Calculated properties

Task: estimate the r²SCAN result for Mo1 Ru1 V1 (space group P4/nmm).
Answer: optical reflectivity R at 450 nm 65 %, optical reflectivity R at 550 nm 65 %, optical reflectivity R at 633 nm 67 % and optical reflectivity R at 650 nm 68 %

Q: What does r2SCAN+U+rVV10 give for Cu1 Mo3 O24 Ra8 Y4 (space group I4/mmm)?
A: The ρ is 7.90 g/cm3 and the energy relative to competing phases is 18 meV atom⁻¹.

Q: What does r2SCAN+U give for La4 Mn6 O19 (space group I23)?
A: The abs(CQ) for Mn is 12.9 MHz and the frequency of the uppermost Mn NQR line is 3.71 MHz.

Task: estimate the r²SCAN result for K1 O6 Ta1 U1 (space group Imma).
Answer: energy offset between the first and second valence bands 0.00 eV

Task: estimate the r2SCAN and r2SCAN+rVV10 result for kaolinite Al₂Si₂O₅(OH)₄ (remark: signs depend on the cell's orientation).
Answer: ionic part of the EO coefficient r33 -2.42 pm/V, ionic part of the EO coefficient r13 -0.34 pm/V, ionic part of the EO coefficient r52 -0.26 pm/V, ionic part of the EO coefficient r62 -0.13 pm/V, ionic part of the EO coefficient r53 0.21 pm/V and ionic part of the EO coefficient r63 -0.12 pm/V

Q: What does HSE06 give for Ti_Si in Si₄₂.₈₆N₅₇.₁₄ glass (at.%) (remark: this method missed its lab check in oxides; a learned potential made the glass)?
A: The std. dev. over sites, vertical level vs. VBM, 0 → -1 is 0.37 eV and the std. dev. over sites, vertical level vs. VBM, -1 → 0 is 0.29 eV.

Task: estimate the r²SCAN result for Y2Ta4Al3C3 (space group C2/c).
Answer: net spin moment μS from a spin-orbit calculation 0.72 μB per formula unit

Task: estimate the r2SCAN+U result for Mo3 O8 Sc1 Zn1 (space group Cc).
Answer: mean atomic volume 12.1 Å^3/atom

Task: estimate the r²SCAN result for B1 Be1 In1 S4 (space group I4̄).
Answer: calculated min. direct gap 2.26 eV

Task: estimate the r²SCAN result for aluminium oxide (space group C2/m).
Answer: conduction-band Fröhlich electron–phonon coupling constant 1.61, polaron binding energy for electrons 167 meV, electron polaron effective mass 0.55 m_e, Fröhlich α (holes) 7.72 and effective LO phonon energy ħω_LO 102 meV

Q: What does r2SCAN+rVV10 give for Br8 H2 Os1 Rb1 (space group P1̄)?
A: The ΔHf is -0.54 eV per atom.

Q: What does r2SCAN+rVV10 with HSE06 band edges give for Pm-3m LaZn(110) on R-3c LaAlO3(11-20) (remark: this method failed a lab check: a barrier's change between two metals on one substrate)?
A: The n-type Schottky barrier is 0.82 eV and the p-type Schottky barrier is 4.42 eV.

Q: What does r²SCAN give for Ag4 La2 Mg1 Sn3 (space group P4̄m2)?
A: The n(La 5d) per atom summed over filled states is 2.2, the mean energy of the filled lanthanum 5d states measured from the Fermi level is -1.89 eV, the n(La 4f) per atom summed over filled states is 0.1, the mean energy of the filled lanthanum 4f states measured from the Fermi level is -1.37 eV, the n(Ag 4d) per atom summed over filled states is 9.8 and the mean energy of the filled silver 4d states measured from the Fermi level is -5.20 eV.

Task: estimate the r2SCAN+rVV10 result for CuIn2Se4 (space group I-4).
Answer: copper electric field gradient (Vzz) 0.85 ×10²¹ V/m², Cu-site field-gradient asymmetry parameter 0.00, abs(CQ) for Cu 4.54 MHz, frequency of the uppermost Cu NQR line 2.27 MHz, selenium electric field gradient (Vzz) -15.4 ×10²¹ V/m² and Se-site field-gradient asymmetry parameter 0.34

Task: estimate the r2SCAN+rVV10 result for F-43m ZnSe(100) on Fm-3m BaO(100).
Answer: work of interfacial separation 1.11 J/m^2, minimum distance across the interface d_min 1.94 Å and interfacial dipole 2.61 eV

Q: What does HSE06 give for Fe3 Mn1 Te4 (space group Cm)?
A: The ε∞ is 8.15, the n is 2.85, the birefringence Δn is 0.145, the sub-bandgap reflectance is 0.231 and the clamped-ion polarisability is 36.4 Å³ per formula unit.

Q: What does r2SCAN with HSE06 band edges give for Vac_O in Na8 O18 Si7 (space group R3̄m) (Wyckoff site 18h, x = 0.08, y = 0.92, z = 0.09) (remark: The perfect crystal gains by a distortion that a defect or a carrier set off in another calculation, so it is probably unstable at 0 K, and these numbers are for the undistorted form)?
A: The PL FWHM (300 K, hole capture, initial charge 0) is 0.90 eV.

Q: What does r2SCAN+D3 give for AlB2-type yttrium diboride (space group P6/mmm)?
A: The cell length a is 3.286 Å and the lattice parameter c is 3.851 Å.
Measurements on it find a = 3.29, c = 3.835 Å (AlB2 type).

Q: What does r²SCAN give for Ca7 In1 N4 (space group Pbam)?
A: The D(EF) is 0.11 per eV per atom.

Q: What does r2SCAN with HSE06 band edges give for CrVO4-type indium(III) phosphate (remark: only lower bounds)?
A: The p-type pinning level above the valence band edge is 0.75 eV and the n-type doping limit below the CBM is -0.56 eV.

Task: estimate the r²SCAN result for Sr3Ni4Ge4 (space group Immm).
Answer: Sr 4d PDOS at EF (states/eV/Sr atom) 0.34, Ni 3d PDOS at EF (states/eV/Ni atom) 0.63, Ge 4s PDOS at EF (states/eV/Ge atom) 0.028 and Ge 4p PDOS at EF (states/eV/Ge atom) 0.51

Q: What does MACE-MPA-0 (machine-learned potential) give for lead diselenide (space group I4/mcm) (under an applied pressure of 1.5 GPa) (remark: without LO-TO splitting)?
A: The highest optical phonon frequency at Γ is 210 cm-1.

Task: estimate the r²SCAN result for Au2 C1 Mn4 N1 (space group P3̄m1).
Answer: density of states at the Fermi level with spin-orbit coupling 0.33 per eV per atom

Q: What does HSE06 give for N_O in baddeleyite (zirconium oxide)?
A: The magnetic moment (q = +5) is 0 μB, the magnetic moment (q = +4) is 1 μB, the magnetic moment (q = +2) is 1 μB and the magnetic moment (q = -1) is 0 μB.